compound	symmetry	method	result
KNaSn2O3	P213	r2SCAN+rVV10	conventional cell volume 513.5 Å³; number of atoms in the cell 28
Ba2TiSnO6	Fm-3m	SCAN+rVV10	conventional cell volume (40 atoms) 532.8 Å³; volume per atom 13.32 Å³
CsCeCuS3	Cmcm	r2SCAN+rVV10	conventional cell volume (Z = 4) 631.9 Å³
KLi2Bi	Fm-3m	r2SCAN+rVV10	conventional cell volume (Z = 4) 388.5 Å³; volume per atom 24.28 Å³
Ca4IrO6	R-3c	DFT-r2SCAN	conventional cell volume (hexagonal axes, 66 atoms) 839.5 Å³
CaC2	I4/mmm	MS2	conventional cell volume (Z = 2) 95.28 Å³; volume per atom 15.88 Å³
Nb2PtSe4S2	C2/m	r2SCAN+rVV10	conventional cell volume 385.0 Å³; number of formula units Z 2; volume per atom 21.39 Å³
Sr2Bi2O4Te	I41/amd	r2SCAN+rVV10	conventional cell volume (36 atoms) 895.3 Å³
MoPd2Au2	P-3m1	DFT-r2SCAN	conventional cell volume (5 atoms) 80.45 Å³
SnSrTiZrO6	F-43m	DFT-PBEsol	conventional cell volume 516.7 Å³; number of atoms in the cell 40
PbIn	I-4m2	DFT-PBE	conventional cell volume 123.4 Å³; number of atoms in the cell 4; volume per atom 30.84 Å³
SnPbTeSe	P1	PET-OMAD-S (machine-learned potential)	conventional cell volume 242.3 Å³; number of atoms in the cell 8
Ti5W3	P4/mmm	DFT-PBEsol	conventional cell volume 127.5 Å³; number of atoms in the cell 8; volume per atom 15.94 Å³
CuAu3Ga4Al4	P-43m	DFT-r2SCAN	conventional cell volume (Z = 1) 210.7 Å³
CsCu2Sc3Te6	C2/m	r2SCAN+rVV10	conventional cell volume 697.9 Å³; number of atoms in the cell 24
Sc4InGaN2	P-6m2	DFT-HSE06	conventional cell volume (8 atoms) 131.2 Å³
BaCd	Pm-3m	AM05	conventional cell volume (2 atoms) 70.59 Å³; volume per atom 35.30 Å³
MgTaRuCu	P42/mmc	DFT-r2SCAN	conventional cell volume (8 atoms) 120.3 Å³; volume per atom 15.04 Å³
AcPSe3	P21/m	r2SCANh	conventional cell volume 264.7 Å³; number of formula units Z 2
Pb3O2(TeO3)	Cmc21	DFT-PBE	conventional cell volume 731.2 Å³; number of formula units Z 4; volume per atom 20.31 Å³
Sr4STe2Se	Cmmm	DFT-r2SCAN	conventional cell volume (16 atoms) 539.6 Å³; volume per atom 33.73 Å³
LuCu3O6	C2/m	r2SCAN+U+rVV10	conventional cell volume (20 atoms) 220.4 Å³
YBr3 (yttrium tribromide)	R-3	BEEF-vdW	conventional cell volume (hexagonal axes, Z = 6) 910.8 Å³
PtPdSi2	Pmc21	PET-OMAD-S (machine-learned potential)	conventional cell volume (Z = 2) 117.7 Å³; volume per atom 14.71 Å³
beta-Mn-type Mo3Al2C	-	DFT-r2SCAN	conventional cell volume 321.8 Å³; number of formula units Z 4
Sc3Ni2PdAl3	P-62m	DFT-r2SCAN	conventional cell volume (Z = 1) 147.7 Å³
RbOs2P2	I4/mmm	DFT-r2SCAN	conventional cell volume 214.1 Å³; number of atoms in the cell 10
Co2TeO6	P-31m	DFT-r2SCAN	conventional cell volume (Z = 1) 83.70 Å³
NaInAsH	P63mc	DFT (LDA)	conventional cell volume 159.4 Å³; number of formula units Z 2
Pd7Li	Fm-3m	DFT-r2SCAN	conventional cell volume 466.9 Å³; number of atoms in the cell 32; volume per atom 14.59 Å³
Ru3CuGa4	R-3m	DFT-r2SCAN	conventional cell volume (hexagonal axes) 321.9 Å³; number of formula units Z 3
Li2SnGeBr6	R3	DFT-PBEsol	conventional cell volume (hexagonal axes, 30 atoms) 819.6 Å³